DFT results

Within r2SCAN+rVV10, MgSn$_2$P$_2$ [P$\bar{3}$m1] is found to have a unit cell volume of 111.2 Å³, a number of formula units Z of 1 and a volume per atom of 22.25 Å³.

Within DFT-PBEsol, calcium dichloride [Fm$\bar{3}$m] is found to have a unit cell volume (12 atoms) of 291.5 Å³ and a volume per atom of 24.29 Å³.

Within SevenNet-0 (machine-learned potential), In2Sn2O6IBr [Fmmm] is found to have a unit cell volume of 824.4 Å³ and a number of formula units Z of 4.

purple gold (AuAl$_2$) was studied in PW91+SOC, where its unit cell volume equals 221.8 Å³, its number of formula units Z equals 4 and its volume per atom equals 18.48 Å³.